Simulation summary

Q: What does r²SCAN give for SrIrAl9 in P63/mmc?
A: The cell volume is 409.0 Å³ and the number of atoms in the cell is 22.

Task: estimate the r²SCAN result for ZrTi5O3 in P31m.
Answer: conventional cell volume (Z = 1) 115.4 Å³

Task: estimate the r²SCAN result for ZrTaOs in Imma.
Answer: unit-cell volume (12 atoms) 221.0 Å³

Q: What does PBE give for KBaHg2Pb2 in P-6m2?
A: The conventional cell volume (6 atoms) is 202.4 Å³.

Task: estimate the PBE result for Na4CuTl3 in P-4m2.
Answer: unit-cell volume (8 atoms) 202.8 Å³

Q: What does r²SCAN+SOC give for ordered PtSi0.75Ge0.25 in Pm?
A: The conventional cell volume (8 atoms) is 123.1 Å³.

Q: What does r²SCAN+rVV10 give for Ta2O5(CO2) in P-1?
A: The volume of the unit cell (80 atoms) is 1134 Å³.

Task: estimate the optB88-vdW result for Li2ZnI4 (lithium zinc iodide) in Cmmm.
Answer: cell volume V (Z = 2) 414.5 Å³ and volume per atom 29.61 Å³

Q: What does PET-OMat-S (machine-learned potential) give for In5PN2Sb2 in C2/m?
A: The conventional cell volume is 423.0 Å³ and the number of formula units Z is 2.

Q: What does LDA give for Co4Al3Si in P4/mmm (remark: doubtful)?
A: The cell volume V is 86.09 Å³, the number of formula units Z is 1 and the volume per atom is 10.76 Å³.

Q: What does optB88-vdW give for HgSe (mercury selenide) in P3221?
A: The conventional cell volume (Z = 3) is 157.6 Å³ and the volume per atom is 26.26 Å³.

Task: estimate the PBEsol result for HfWO4 in Cmmm.
Answer: conventional cell volume (12 atoms) 141.9 Å³ and volume per atom 11.83 Å³